Simulation summary

WTa₂C₃ (P3̄m1, trigonal) was studied in PET-OMat-S (machine-learned potential), where its unit-cell volume equals 65.85 Å³ and its number of atoms in the cell equals 6. Within r²SCAN, Zr₂₆YO₅₄ (Fm3̄m, cubic) is found to have a unit cell volume (324 atoms) of 3580 Å³. Within HSEsol, CdPb₁₅Te₁₆ (Im3̄m, cubic) is found to have a unit cell volume (64 atoms) of 2110 Å³. LiInTe₂ (lithium indium ditelluride) (P3m1, trigonal) was studied in GGA-PBEsol, where its cell volume equals 116.3 Å³ and its number of formula units Z equals 1. Within SevenNet-l3i5 (machine-learned potential), RbAgTe (P63/mmc) is found to have a volume of the unit cell of 214.5 Å³, a number of formula units Z of 2 and a volume per atom of 35.76 Å³. Within SCAN, NaK₃Te₂ (P4̄m2, tetragonal) is found to have a conventional cell volume of 252.3 Å³ and a number of formula units Z of 1. MnGe (P213) was studied in r²SCAN, where its unit cell volume (8 atoms) equals 114.5 Å³. Within GGA-PBEsol, InSe (indium(II) selenide) (Pnnm, orthorhombic) is found to have a volume of the unit cell (8 atoms) of 203.8 Å³ and a volume per atom of 25.48 Å³. Sr2LaAlGe2O9 (C2/c) was studied in r²SCAN, where its unit cell volume equals 942.6 Å³, its number of formula units Z equals 4 and its volume per atom equals 15.71 Å³. cubic potassium chlorostannate was studied in r²SCAN, where its unit cell volume (36 atoms) equals 999.5 Å³. CuRbC₂ (P4₂/mmc, tetragonal) was studied in LDA, where its volume of the unit cell equals 183.1 Å³ and its number of formula units Z equals 2. Zn₂PbGe₂ (I4/mmm, tetragonal) was studied in r²SCAN, where its unit cell volume (Z = 2) equals 202.7 Å³.